First-principles data

With rev-vdW-DF2, we obtain for NbWTe4 (Cm) an average spacing between neighboring layers of 6.846 Å.
With r²SCAN+D3(BJ), we obtain for WMo2S3Te3 (Cm) an average spacing between neighboring layers of 6.573 Å.